r2SCAN+rVV10 predicts that CsKMgCl4 [P21/m] has a nearest-neighbour Mg–Cl distance of 2.29 angstrom, a nearest-neighbour K–Cl distance of 3.17 angstrom and a nearest-neighbour Cs–Cl distance of 3.37 angstrom.

r2SCAN+rVV10 predicts that Np2LiCsTe4 [Cmcm] has an occupied Te 5s band center relative to the valence band maximum of -10.62 eV, a Te 5p electron count per atom (filled states) of 4.7 and an occupied Te 5p band center relative to the valence band maximum of -2.15 eV.

PBEsol gives Mg2NaCsP2 [P4mm] a CBM effective mass of 0.19 mₑ.

r2SCAN gives GaSr2BaO4F [I4/mcm] (absolute temperature 300 K) a κL along a of 2.7 W m⁻¹ K⁻¹, a phonon thermal conductivity along b of 2.7 W m⁻¹ K⁻¹ and a c-axis lattice thermal conductivity of 3.0 W m⁻¹ K⁻¹.

PBEsol gives Co5W [Cmmm] a lattice constant a of 3.528 angstrom, a b of 10.51 angstrom, a unit cell dimension c of 3.530 angstrom, a crystal density of 12.15 g/cm^3, an average nearest-neighbor distance of 2.448 angstrom and a shortest bond length from Co to its first coordination sphere of 2.418 angstrom.

r2SCAN predicts that IrMoHf2 [P4/mmm] has a real part ε1 of the complex permittivity for 633 nm light of 4.9 and an optical dielectric constant (imaginary part, 633 nm) of 19.

r2SCAN predicts that NiSc3 [Pnma] has a bulk modulus K of 69 GPa.

r2SCAN gives a (001) slab of Cu2Ag2TeO6 [C2/m] (terminated by half a layer of Ag, with 2 O beneath) a μ_loc (topmost Cu atoms) of 0.65 μB.